First-principles data

Crystal & Symmetry & Method & Result \\
\hline
CrV2WN4 & P-6m2, no. 187 & PBEsol & volume of the conventional unit cell 69.63 Å³; number of atoms in the cell 8 \\
C2N4S2 & C2/m, no. 12 & r2SCAN & volume of the conventional unit cell (16 atoms) 261.1 Å³ \\